Calculated properties

| Formula | Symmetry | Method | Remark | Result |
|---|---|---|---|---|
| Ti-Au-Al compound TiAuAl | I4mm, #107 | EAM (force field) | doubtful: it relaxed to a cell whose proportions differ from the given one's by over 8% | unit cell volume 106.0 Å³; number of formula units Z 2 |
| hcp Cd | P63/mmc | PET-OMAD-S (machine-learned potential) | - | unit cell volume 41.92 Å³; number of atoms in the cell 2; volume per atom 20.96 Å³ |
| Ta5C2S4 | P3m1, #156 | PBE | - | unit cell volume (Z = 1) 195.9 Å³ |
| GaAlCu2S2Se2 | C2, #5 | Hartree-Fock | - | unit cell volume 369.8 Å³; number of formula units Z 2 |
| Al2HgPo4 | I-4, #82 | r²SCAN | - | unit cell volume 501.3 Å³; number of atoms in the cell 14; volume per atom 35.81 Å³ |
| CaAgAuGeS2Se2 | C2 | PET-MAD-S 1.6 (machine-learned potential) | - | unit cell volume 392.5 Å³; number of atoms in the cell 16; volume per atom 24.53 Å³ |
| La2CdSi2 | P4/mbm | r²SCAN | - | unit cell volume (10 atoms) 253.6 Å³ |
| V4W2ZrHfGe4 | I4mm, #107 | vdW-DF3-opt2 | - | unit cell volume 366.8 Å³; number of formula units Z 2 |
| Ru-Co-Ni-Al compound Ru4CoNi3Al8 | I4/mmm, #139 | PET-OMat-S (machine-learned potential) | - | unit cell volume 408.1 Å³; number of atoms in the cell 32 |
| sodium titanium oxide Na2TiO3 | C2/c, #15 | r²SCAN | - | unit cell volume (Z = 4) 255.4 Å³ |
| calcium titanium oxide CaTi2O5 | C2, #5 | r²SCAN | - | unit cell volume 569.8 Å³; number of atoms in the cell 48 |
| Zr4Se3S5 | Cm | rVV10 | - | unit cell volume 582.6 Å³; number of formula units Z 2; volume per atom 24.27 Å³ |